Simulation summary

Calculations on Ga2ZrF6 [#12] with HSE yield a calculated Eg of 2.73 eV.